DFT results

Crystal  Space group  Method  Remark  Result
KAg2PS4  I-42m  r2SCANh  -  unit cell volume (Z = 2) 362.9 Å³
Ag3F2Se  Immm, #71  r2SCAN+rVV10  -  unit cell volume 196.7 Å³; number of formula units Z 2; volume per atom 16.39 Å³
CuInTe2  P4/mmm, #123  PET-MAD-S 1.6 (machine-learned potential)  -  unit cell volume (4 atoms) 101.6 Å³
MgNa2S4Si  Pc, #7  DFT-PBEsol  -  unit cell volume (16 atoms) 375.5 Å³
CrN4RuV2  P3m1, #156  DFT-PBEsol  -  unit cell volume (Z = 1) 68.12 Å³
Cl6CsSb  R-3, #148  DFT-r2SCAN  -  unit cell volume (hexagonal axes, Z = 3) 739.4 Å³; volume per atom 30.81 Å³
Ge4HfNb3Pt4  Pm, #6  DFT-PBEsol  -  unit cell volume 191.1 Å³; number of formula units Z 1
Se3W  P-421m, #113  MACE-MPA-0+D3(BJ) (machine-learned potential)  doubtful: it relaxed to a cell whose proportions differ from the given one's by over 8%  unit cell volume (16 atoms) 473.5 Å³; volume per atom 29.59 Å³
Mn2FeOsSi8  I4/mmm  PET-OMat-S (machine-learned potential)  -  unit cell volume (Z = 2) 322.9 Å³
Se6Sn2Te  P-31m, #162  PBEsol+D3(BJ)  -  unit cell volume 217.6 Å³; number of atoms in the cell 9; volume per atom 24.17 Å³
Cd3Zn2TeSe4  Cm  WC  -  unit cell volume 542.0 Å³; number of formula units Z 2
HfPt4S2Se8  Cm, #8  r2SCAN+D3(BJ)  -  unit cell volume 667.9 Å³; number of formula units Z 2